Task: estimate the DFT (r2SCAN) result for WMnRhIr (space group Pmmm).
Answer: elastic constant (C44) 203 GPa, elastic constant (C55) 171 GPa and elastic constant (C66) 159 GPa

Q: What does r2SCAN+U give for SrCaCo(PO₄)₂ (space group P1̄, #2)?
A: The elastic constant (C11) is 122 GPa, the elastic constant (C12) is 55.3 GPa, the elastic constant (C13) is 64.2 GPa, the elastic constant (C22) is 166 GPa, the elastic constant (C23) is 54.5 GPa and the elastic constant (C33) is 140 GPa.

Task: estimate the DFT (r2SCAN) result for Mg₂RhSi₂ (space group C2/m, #12).
Answer: elastic constant (C11) 174 GPa, elastic constant (C12) 64.0 GPa, elastic constant (C13) 73.4 GPa, elastic constant (C22) 172 GPa, elastic constant (C23) 70.5 GPa and elastic constant (C33) 164 GPa

Task: estimate the DFT (r2SCAN) result for Sr₂BiTaO₆ (space group C2/m, #12).
Answer: elastic constant (C44) 67.3 GPa, elastic constant (C55) 67.9 GPa, elastic constant (C66) 28.5 GPa, elastic constant (C15) 8.6 GPa, elastic constant (C25) -14.9 GPa and elastic constant (C35) -23.5 GPa